Computed values

With r²SCAN, we obtain for the lanthanum bismuth telluride La8Bi5Te [I-4] a W_adh with Mg(0001) (DFT, r²SCAN) of 0.92 J m-2 and a wetting ratio with the magnesium (0001) surface calculated using the r²SCAN meta-GGA of 0.751.
With r²SCAN, we obtain for the potassium protactinium nitride KPaN2 [R-3m] (partner: Mg(0001)) a W_adh with Mg(0001) (DFT, r²SCAN) of 0.32 J m-2, a wetting ratio with the magnesium (0001) surface calculated using the r²SCAN meta-GGA of 0.26 and an interfacial energy with Mg(0001) (r2SCAN) of 0.97 J m-2.